DFT results

Calculations on Fm-3m CeO2(110) on top of Pm-3m SrTiO3(110) with r2SCAN+rVV10 with HSE06 band edges yield a hole barrier from CeO2 into SrTiO3 of -0.0102 eV and an electron barrier from SrTiO3 into CeO2 of 0.132 eV.

With DFT-r2SCAN, we obtain for tetragonal Ni2ZnGa2 (P4/mbm, #127) a density of states at the Fermi energy of 0.21 per eV per atom.

Calculations on monoclinic CaV2O4 (P21/c, #14) with r2SCAN+U yield a net magnetic moment μ of 0.0 μ_B/atom.

With DFT-r2SCAN, we obtain for Li2U3V2O15 (I41/amd) an energy above the convex hull of 0.0 meV atom⁻¹, an energy of cohesion of 6.19 eV per atom, a mass per unit volume of 5.32 g cm⁻³ and an E_form (SOC) of -2.960 eV per atom.

Calculations on trigonal K3Fe(PO4)2 (P-3m1, #164) with r2SCAN+U yield a largest sphere-integrated spin magnetic moment of 4.09 μB.

Calculations on a (001) slab of orthorhombic Cs2ReO3Cl3 (Pnma, #62) (top layer CsOCl2, then Cs, from the bulk band edges) with DFT-HSE06 yield a surface electron affinity of 3.1 eV.

With DFT-r2SCAN, we obtain for Rb2ZrSi2O7 (P21/m) an oxygen 2p occupation number per atom of 5.1 and an occupied O 2p band center relative to the valence band maximum of -2.29 eV.

Calculations on orthorhombic CaMgNi2In4 (Amm2, #38) with DFT-r2SCAN yield a CIE L* of 79, a CIELAB a* (+ red, − green) of -1, a CIE b* of -2 and a colour coordinate C* (CIELAB) of 2.